{"compound": "VNICl₃", "space_group": "P-1, no. 2", "system": "isolated sheet, 2 layers", "method": "HSE06+D3", "energy of cleavage [J m⁻²]": 0.13}
{"compound": "AuCoF₆", "space_group": "P-1, no. 2", "system": "isolated sheet, 3 layers", "method": "rVV10", "energy of cleavage [J m⁻²]": 0.40}
{"compound": "magnesium telluride", "space_group": "R-3m, no. 166", "system": "isolated sheet, 3 layers", "method": "rVV10", "energy of cleavage [J m⁻²]": 0.27}
{"compound": "HfTa₂Se₆", "space_group": "C2/m, no. 12", "system": "isolated sheet, 1 layer", "method": "r²SCAN+D3(BJ)", "energy of cleavage [J m⁻²]": 0.43}
{"compound": "ordered InSe₀.₇₅S₀.₂₅", "space_group": "P2/m, no. 10", "system": "isolated sheet, 1 layer", "method": "HSE06+D3", "energy of cleavage [J m⁻²]": 0.19}
{"compound": "GeSSe", "space_group": "Pmm2, no. 25", "system": "isolated sheet, 1 layer", "method": "HSE06+D3", "energy of cleavage [J m⁻²]": 0.18}
{"compound": "Sb₃AsS₆", "space_group": "Pmc2₁, no. 26", "system": "isolated sheet, 1 layer", "method": "vdW-DF2", "energy of cleavage [J m⁻²]": 0.37}
{"compound": "Ta₂CSb₂", "space_group": "R-3m, no. 166", "system": "isolated sheet, 3 layers", "method": "rVV10", "remark": "doubtful", "energy of cleavage [J m⁻²]": 0.41}
{"compound": "1T-titanium ditelluride", "system": "isolated sheet, 2 layers", "method": "r²SCAN+D3(BJ)", "energy of cleavage [J m⁻²]": 0.44}
{"compound": "MoVS₃Se", "space_group": "Cm, no. 8", "system": "isolated sheet, 1 layer", "method": "rVV10", "energy of cleavage [J m⁻²]": 0.49}
{"compound": "Bi2Sb2Ga2Te9", "space_group": "C2/m", "system": "sheet, 1 layer", "method": "r²SCAN+rVV10", "energy of cleavage [J m⁻²]": 0.30}
{"compound": "HBiSe2O6", "space_group": "Cmc21", "system": "sheet, 3 layers", "method": "rVV10", "energy of cleavage [J m⁻²]": 0.23}
{"compound": "ordered WSSe₀.₅Te₀.₅", "space_group": "Cm, no. 8", "system": "isolated sheet, 1 layer", "method": "HSE06+D3", "energy of cleavage [J m⁻²]": 0.32}
{"compound": "CaTlSCl", "space_group": "R3m, no. 160", "system": "isolated sheet, 1 layer", "method": "optB88-vdW", "energy of cleavage [J m⁻²]": 0.44}
{"compound": "PtPdSe₄", "space_group": "C2/m, no. 12", "system": "isolated sheet, 2 layers", "method": "r²SCAN+D3(BJ)", "energy of cleavage [J m⁻²]": 0.57}
{"compound": "silicon phosphide", "space_group": "R-3m, no. 166", "system": "isolated sheet, 1 layer", "method": "PET-MAD-S 1.6+D3(BJ) (machine-learned potential)", "energy of cleavage [J m⁻²]": 0.29}